{"compound": "OsRhPtNi", "space_group": "Pmmm", "system": "+3.6% biaxial strain in the (010) plane", "method": "r²SCAN", "longest distance from Ni to its first shell of neighbours [Å]": 2.767, "strain normal to the (010) plane [%]": -3.433}
{"compound": "Sc6C2OS3", "space_group": "C2/m, #12", "method": "r²SCAN", "elastic constant (C46) [GPa]": 10.0}
{"compound": "hexagonal Ti3Se4(10-10)/orthorhombic Si2N2O(110) contact", "method": "r²SCAN+rVV10 with HSE06 band edges", "remark": "this method failed a lab check: a barrier's change between two metals on one substrate", "electron barrier [eV]": 3.81, "hole barrier [eV]": 2.84}
{"compound": "Zr6CoRh2", "space_group": "Amm2, #38", "method": "r²SCAN", "states at the Fermi level per eV per atom of its element (Zr 4d)": 0.85, "states at the Fermi level per eV per atom of its element (Co 3d)": 0.49, "states at the Fermi level per eV per atom of its element (Rh 4d)": 0.36}
{"compound": "FrTlAs", "space_group": "P-1, #2", "method": "HSE06", "calculated band gap [eV]": 0.18}
{"compound": "ZnSnCl6", "space_group": "R-3, #148", "system": "(0001) in-plane biaxial strain of +3%", "method": "PBEsol", "volume [Å³ per atom]": 23.6}
{"compound": "Ga2Al4P5As", "space_group": "P3m1, #156", "method": "r²SCAN", "mean electron mass [electron masses]": 0.34}
{"compound": "ZrGe2O6", "space_group": "C2/c", "system": "holes", "method": "r²SCAN + SOC", "Seebeck coefficient at 600 K (doping 1e+18 per cm³) [μV/K]": 776, "Seebeck coefficient at 600 K (doping 1e+19 per cm³) [μV/K]": 577, "Seebeck coefficient at 600 K (doping 1e+20 per cm³) [μV/K]": 380, "Seebeck coefficient at 600 K (doping 1e+21 per cm³) [μV/K]": 187}
{"compound": "Hf3O3N2", "space_group": "Cmcm, #63", "system": "temperature: 600 K", "method": "r²SCAN", "lattice thermal conductivity [W/(m K)]": 7.3, "isotopically pure lattice thermal conductivity [W/(m K)]": 7.3, "lattice thermal conductivity in 100 nm grains [W/(m K)]": 4.7, "lattice thermal diffusivity [mm²/s]": 2.7, "isochoric heat capacity [MJ/(m³ K)]": 2.73, "heat capacity weighted anharmonic linewidth percent of frequency": 3.3}
{"compound": "MgVO3", "space_group": "Cmcm, #63", "method": "r²SCAN", "remark": "without LO-TO splitting", "top optical phonon [cm⁻¹]": 993}
{"compound": "pyrochlore Mn2In2O7", "method": "r²SCAN+U", "rms displacement along one axis at 0 K (Mn) [Å]": 0.034, "rms displacement along one axis at 0 K (In) [Å]": 0.036, "rms displacement along one axis at 0 K (O) [Å]": 0.054}
{"compound": "ordered CaPt2Sn0.5Ge1.5", "space_group": "P-4m2, #115", "system": "Sn-119 Moessbauer spectrometry", "method": "r²SCAN", "isomer shift against CaSnO3 or SnO2 (Sn) [mm/s]": 1.64, "quadrupole splitting (Sn) [mm/s]": 1.10, "field gradient Vzz (Sn) [×10²¹ V/m²]": -13.2, "field gradient's asymmetry (Sn)": 0.00}
{"compound": "YPd8Au2", "space_group": "C2/m, #12", "method": "r²SCAN", "permittivity at 633 nm (ε1)": -6.3, "permittivity at 633 nm (ε2)": 22}
{"compound": "LiCd2MoF8", "space_group": "Cmmm, #65", "method": "r²SCAN+U", "hole mass (along a) [m_e]": 3.4, "hole mass (along b) [m_e]": 26}
{"compound": "Sr2RhPt3Sb4", "space_group": "P-4m2, #115", "method": "r²SCAN", "permittivity at 633 nm (ε1)": -2.5, "permittivity at 633 nm (ε2)": 10}
{"compound": "Cu2In2TeS3", "space_group": "C2", "method": "phonons at Γ and the response to a field (r²SCAN)", "static permittivity, as AMSET was given it": 13.2, "polar phonon's effective energy [meV]": 31}